- Ni2O4Si spinel: r2SCAN meta-GGA cell volume V (Z = 8) 520.2 Å³